{"formula": "Cu2O2RbTl", "sg": "P-4m2", "case": "temperature: 300", "xc": "derived from AMSET without the carriers' screening of phonons (r2SCAN's bands fitted to HSE06's, with spin-orbit coupling), and from the phonons' Boltzmann equation (r2SCAN+U)", "peak figure of merit with holes at 300 K for the calculated lattice": 0.10}